Compound & Space group & System & Functional & Remark & Result & experimental value \\
\hline
Y$_8$CTe$_3$S$_3$ & R-3m, No. 166 & - & HSE & - & theoretical bandgap 0.00 eV & - \\
RhMg$_2$Ge & P6$_3$/mmc, No. 194 & - & r²SCAN & - & 4d-projected local density of states at the Fermi level per eV per rhodium atom 0.29; 4s-projected local density of states at the Fermi level per eV per germanium atom 0.033; 4p-projected local density of states at the Fermi level per eV per germanium atom 0.36 & - \\
Sr2Au2InGa5 & C2 & - & HSE & - & volume per atom 22.1 Å³/atom & - \\
Mg3Sb2 & P-3m1 & (01-11) surface, ending in Sb over Mg, from the bulk band edges & r²SCAN+rVV10 & - & valence band maximum below the vacuum level 5.13 eV & Mg3Sb2 (P-3m1): surface ionisation energy 3.8 eV (photoemission threshold) \\
CdHg$_2$PbF$_8$ & I-4m2, No. 119 & - & r²SCAN with spin–orbit coupling & - & spin splitting of the valence band 0.00 meV; conduction band spin-splitting energy 0.00 meV & - \\
FeCaGe & P4/nmm, No. 129 & - & r²SCAN & - & principal component of the electric field gradient at the germanium site 0.98 ×10²¹ V/m²; EFG asymmetry parameter η at the Ge site 0.95; magnitude of the Ge quadrupole coupling constant 4.66 MHz; Ge NQR frequency ν$_{NQR}$ (highest line) 0.718 MHz & - \\
LaKGeS$_4$ & P2$_1$, No. 4 & n-type conduction & HSE06 with spin–orbit coupling & - & Seebeck coefficient at 900 K and a carrier concentration of 1e+18 cm⁻³ -682 μV K⁻¹; Seebeck coefficient at 900 K and a carrier concentration of 1e+19 cm⁻³ -484 μV K⁻¹; Seebeck coefficient at 900 K and a carrier concentration of 1e+20 cm⁻³ -288 μV K⁻¹; Seebeck coefficient at 900 K and a carrier concentration of 1e+21 cm⁻³ -105 μV K⁻¹ & - \\
Fe$_{14}$CrV & Cmmm, No. 65 & - & r²SCAN with spin–orbit coupling & - & V orbital magnetic moment (spin quantization axis along a) -0.025 μ_B; vanadium orbital moment m$_{orb}$ for S ∥ c -0.024 μ_B & - \\
AuKRbSb & P2$_1$/m, No. 11 & neutral antisite Au on the K sublattice (Au$_\text{K}$), simulation box of 32 atoms & HSE & - & theoretical widest gap in the density of states around E$_F$ 1.480 eV; theoretical energy separation between the highest filled and lowest empty states 1.480 eV & - \\
CaSr$_4$O$_5$ & I4/m, No. 87 & - & r²SCAN & - & optical dielectric constant calculated with r2SCAN 3.52 & - \\
CoNiAl & P3m1 & - & r²SCAN & doubtful & second-order elastic constant C$_{44}$ 73.96 GPa; Poisson's ratio (Voigt–Reuss–Hill average) 0.294; speed of sound (longitudinal, polycrystalline) 6.198 km/s; aggregate shear-wave velocity V$_S$ 3.349 km/s; θ$_D$ from the mean sound velocity 486.3 K & - \\
GaAl3P4 & P-43m & - & r²SCAN & - & Frohlich constant for electrons 0.341; electron polaron binding energy 20 meV; electron polaron effective mass 0.65 m_0; hole Fröhlich coupling constant 0.350; E$_b$ (hole polaron) 20 meV; polaronic hole mass 0.65 m_0 & - \\